Simulation summary

When W2SnSeS4Te [Cm] is calculated with rVV10, the unit cell volume is 410.8 Å³ and the number of atoms in the cell is 18.